palladium monotelluride (PdTe) [P6<sub>3</sub>mc]
functional: PET-OMAD-S (machine-learned potential)
remark: doubtful: it relaxed to a cell whose proportions differ from the given one's by over 8%
volume of the unit cell: 106.3 Å³
number of formula units Z: 2